Computed values

Q: What does DFT (r2SCAN) give for Mn₂Ge [P6₃/mmc]?
A: The elastic shear modulus is 45 GPa and the Young's modulus E is 115 GPa.

Q: What does DFT (r2SCAN) give for NiZr₂Ge₂ [C2/m]?
A: The elastic shear modulus is 82.9 GPa, the Young's modulus E is 210 GPa, the Poisson's ratio (μ) is 0.27, the calculated density is 7.62 g/cm³, the inverse volume compressibility is 151 GPa and the universal anisotropy is 0.32.

Q: What does DFT (PBEsol) give for LuScTcAu [P4/nmm]?
A: The elastic shear modulus is 41 GPa and the Young's modulus E is 110 GPa.

Q: What does r²SCAN+rVV10 give for ordered AgGaSe₀.₅S₁.₅ [C2]?
A: The elastic shear modulus is 15 GPa and the Young's modulus E is 43 GPa.

Task: estimate the DFT (r2SCAN) result for Cs2HfTe3 [C2/c].
Answer: elastic shear modulus 6 GPa and Young's modulus E 15 GPa

Task: estimate the DFT (r2SCAN) result for ordered CaPt₂Ge₀.₅Si₁.₅ [P-4m2].
Answer: elastic shear modulus 29.8 GPa, Young's modulus E 83.3 GPa, Poisson's ratio (μ) 0.40, calculated density 9.54 g/cm³, inverse volume compressibility 133 GPa and universal anisotropy 5.5

Q: What does DFT (r2SCAN) give for full-Heusler Pd₂MgSb?
A: The elastic shear modulus is 30.7 GPa, the Young's modulus E is 84.7 GPa, the Poisson's ratio (μ) is 0.38, the calculated density is 8.72 g/cm³, the inverse volume compressibility is 119 GPa and the universal anisotropy is 2.8.

Task: estimate the DFT (r2SCAN) result for AgMgSr₂ [P4/mmm].
Answer: elastic shear modulus 11.8 GPa, Young's modulus E 30.7 GPa, Poisson's ratio (μ) 0.30, calculated density 3.86 g/cm³, inverse volume compressibility 24.9 GPa and universal anisotropy 0.62

Task: estimate the DFT (r2SCAN) result for SnBa₃ [P6₃/m].
Answer: elastic shear modulus 6.8 GPa, Young's modulus E 16.9 GPa, Poisson's ratio (μ) 0.25, calculated density 4.79 g/cm³, inverse volume compressibility 8.2 GPa and universal anisotropy 3.9

Task: estimate the DFT (r2SCAN) result for InAu₅ [R32].
Answer: elastic shear modulus 18.3 GPa, Young's modulus E 52.6 GPa, Poisson's ratio (μ) 0.44, calculated density 16.8 g/cm³, inverse volume compressibility 137 GPa and universal anisotropy 0.27

Task: estimate the DFT (r2SCAN) result for Sc6Zr2N [C2/c].
Answer: elastic shear modulus 43 GPa and Young's modulus E 108 GPa

Q: What does DFT (r2SCAN) give for Na₂Si₃O₇·H₂O [P2₁/c]?
A: The elastic shear modulus is 29.3 GPa, the Young's modulus E is 71.4 GPa, the Poisson's ratio (μ) is 0.22, the calculated density is 2.35 g/cm³, the inverse volume compressibility is 41.4 GPa and the universal anisotropy is 0.37.

Q: What does DFT (r2SCAN) give for PdNiCaSi₂ [I-4m2]?
A: The elastic shear modulus is 53.5 GPa, the Young's modulus E is 139 GPa, the Poisson's ratio (μ) is 0.30, the calculated density is 5.33 g/cm³, the inverse volume compressibility is 114 GPa and the universal anisotropy is 0.22.

Task: estimate the DFT (LDA) result for CsCl-type InPd.
Answer: elastic shear modulus 36 GPa and Young's modulus E 100 GPa

Task: estimate the r²SCAN+rVV10 result for SnSm₂I₂ [R-3m].
Answer: elastic shear modulus 13 GPa and Young's modulus E 34 GPa

Task: estimate the DFT (r2SCAN) result for A15 IrMo₃.
Answer: elastic shear modulus 118 GPa and Young's modulus E 313 GPa

Task: estimate the DFT (r2SCAN) result for Rh₂Y₃B₂N₃ [I4/mmm].
Answer: elastic shear modulus 100 GPa, Young's modulus E 257 GPa, Poisson's ratio (μ) 0.28, calculated density 6.78 g/cm³, inverse volume compressibility 191 GPa and universal anisotropy 0.19

Q: What does DFT (r2SCAN) give for Co5Au2Al6 [R-3m]?
A: The elastic shear modulus is 81 GPa and the Young's modulus E is 208 GPa.

Q: What does DFT (r2SCAN) give for Al₃Ta₂ [C2/m]?
A: The elastic shear modulus is 94.1 GPa, the Young's modulus E is 234 GPa, the Poisson's ratio (μ) is 0.24, the calculated density is 8.96 g/cm³, the inverse volume compressibility is 151 GPa and the universal anisotropy is 0.86.

Task: estimate the r²SCAN+U result for FeSm₂LiO₆ [P2₁/c].
Answer: elastic shear modulus 72 GPa and Young's modulus E 180 GPa

Task: estimate the DFT (r2SCAN) result for PtNiBa₂N [P4/mmm].
Answer: elastic shear modulus 31.2 GPa, Young's modulus E 81.7 GPa, Poisson's ratio (μ) 0.31, calculated density 7.94 g/cm³, inverse volume compressibility 69.4 GPa and universal anisotropy 2.1

Task: estimate the DFT (r2SCAN) result for ZrYLa₁₄ [P4/mmm].
Answer: elastic shear modulus 11.1 GPa, Young's modulus E 29.0 GPa, Poisson's ratio (μ) 0.31, calculated density 6.19 g/cm³, inverse volume compressibility 25.2 GPa and universal anisotropy 1.4

Q: What does r²SCAN+U give for Mn6Ti5Ge7O30 [P-1]?
A: The elastic shear modulus is 60 GPa and the Young's modulus E is 157 GPa.

Task: estimate the DFT (r2SCAN) result for PaBaO₃ [Pm-3m].
Answer: elastic shear modulus 55.6 GPa, Young's modulus E 145 GPa, Poisson's ratio (μ) 0.31, calculated density 7.64 g/cm³, inverse volume compressibility 125 GPa and universal anisotropy 0.52

Task: estimate the DFT (r2SCAN) result for WLa₂BaO₇ [P2₁/c].
Answer: elastic shear modulus 53.5 GPa, Young's modulus E 137 GPa, Poisson's ratio (μ) 0.28, calculated density 7.30 g/cm³, inverse volume compressibility 102 GPa and universal anisotropy 0.30

Task: estimate the DFT (r2SCAN) result for Pt₂TiCa [P4/mmm].
Answer: elastic shear modulus 37.6 GPa, Young's modulus E 102 GPa, Poisson's ratio (μ) 0.35, calculated density 10.8 g/cm³, inverse volume compressibility 116 GPa and universal anisotropy 0.90

Task: estimate the DFT (r2SCAN) result for Al₂NbZr [Pnma].
Answer: elastic shear modulus 67.3 GPa, Young's modulus E 171 GPa, Poisson's ratio (μ) 0.27, calculated density 5.37 g/cm³, inverse volume compressibility 122 GPa and universal anisotropy 0.88

Task: estimate the r²SCAN+rVV10 result for C₁₄H₁₄CdCl₂N₂O₄ [P-1].
Answer: elastic shear modulus 6.8 GPa, Young's modulus E 18.2 GPa, Poisson's ratio (μ) 0.33, calculated density 2.00 g/cm³, inverse volume compressibility 13.9 GPa and universal anisotropy 7.2

Q: What does DFT (r2SCAN) give for HfZrTiAl [I-4m2]?
A: The elastic shear modulus is 52.1 GPa, the Young's modulus E is 132 GPa, the Poisson's ratio (μ) is 0.27, the calculated density is 7.35 g/cm³, the inverse volume compressibility is 94.4 GPa and the universal anisotropy is 1.9.

Task: estimate the DFT (r2SCAN) result for V3Si2 [P4/mbm].
Answer: elastic shear modulus 130 GPa, Young's modulus E 315 GPa, Poisson's ratio (μ) 0.21, calculated density 5.32 g/cm³, inverse volume compressibility 181 GPa and universal anisotropy 0.11

Q: What does DFT (r2SCAN) give for Ca2Sb2O6(O2) [P-1]?
A: The elastic shear modulus is 36.6 GPa, the Young's modulus E is 98.0 GPa, the Poisson's ratio (μ) is 0.34, the calculated density is 4.40 g/cm³, the inverse volume compressibility is 97.1 GPa and the universal anisotropy is 3.3.